DFT results

| compound | symmetry | system | functional | remark | effective mass of electrons [m_e] |
|---|---|---|---|---|---|
| Rb2SrMnBr6 | Fm-3m | - | r2SCAN+U+rVV10 | - | 0.86 |
| Cs₃Sr₂NpSe₆ | C2/m | - | r2SCAN+rVV10 | - | 3.90 |
| NbSbO₅ | P4/n | - | DFT (PBEsol) | - | 0.51 |
| RaSiN₂ | Cmce | - | r2SCAN meta-GGA | - | 0.31 |
| Cs2BaCu2F7 | I4/mmm | - | r2SCAN meta-GGA | - | 6.80 |
| La₁₀MgTi₇O₃₀ | P3 | - | r2SCAN meta-GGA | - | 3.50 |
| BaV₂F₈ | C2/m | - | r2SCAN+U | - | 36.00 |
| CsZnSb | P-6m2 | - | LAK | - | 0.07 |
| ordered Hg₀.₅Zn₀.₅O | R3̄m | - | optB88-vdW | - | 0.32 |
| Ba₂BiI | R3̄m | - | HSE06 hybrid DFT | - | 0.39 |
| NaTaBr₆ | R3̄ | - | r2SCAN+rVV10 | - | 2.10 |
| Na3LaY2Se6 | C2/m | - | r2SCAN+rVV10 | - | 0.56 |
| C₈H₆Br₄ | P1̄ | - | rVV10 | doubtful | 2.72 |
| AcOCl | P4/nmm | - | r2SCAN meta-GGA | - | 0.53 |
| CsScVF6 | Imma | - | r2SCAN+U | - | 5.30 |
| orthorhombic SnSe | Pnma | uniaxial strain ∥ [001]: +1.5%, transverse dimensions constant | r2SCAN+rVV10 | - | 0.24 |